Computed values

When FeCoPt (space group No. 194) is calculated with DFT-LDA, the unit-cell volume is 72.46 Å³ and the number of formula units Z is 2. We ran r2SCANh on KSc(CO3)2 (space group P-6) and found that its cell volume (Z = 1) is 129.2 Å³ and its volume per atom is 12.92 Å³. We ran r2SCAN+D3(BJ) on GaAlAsSb (space group No. 160) and found that its cell volume V (hexagonal axes, 12 atoms) is 305.5 Å³. We ran DFT (PBEsol) on Sm2OS2 (space group No. 14) and found that its unit cell volume is 393.9 Å³ and its number of atoms in the cell is 20. When CSi3 (space group No. 59) is calculated with DFT (PBEsol), the cell volume is 117.6 Å³ and the number of atoms in the cell is 8. When YBiIrO5 (space group No. 25) is calculated with r2SCAN+rVV10, the conventional cell volume (64 atoms) is 840.3 Å³ and the volume per atom is 13.13 Å³. We ran DFT (PBEsol) on tetragonal LaOCl (space group No. 129) and found that its cell volume V is 113.5 Å³, its number of formula units Z is 2 and its volume per atom is 18.91 Å³. When Cu2InScO4 (space group No. 162) is calculated with DFT (PBE), the unit cell volume (24 atoms) is 326.7 Å³. We ran MACE-MPA-0 (machine-learned potential) on CrWCu2Al2 (space group No. 99) and found that its unit-cell volume is 81.08 Å³, its number of atoms in the cell is 6 and its volume per atom is 13.51 Å³. When Sc4Ti3O12 (space group R-3) is calculated with DFT (PBE), the cell volume (hexagonal axes, Z = 3) is 621.0 Å³ and the volume per atom is 10.89 Å³. When TiZr15 (space group No. 221) is calculated with PET-OMat-S (machine-learned potential), the cell volume is 360.7 Å³ and the number of atoms in the cell is 16. When Ti3Pt3GeSi2 (space group No. 44) is calculated with r2SCAN meta-GGA, the unit cell volume (Z = 2) is 307.5 Å³ and the volume per atom is 17.08 Å³.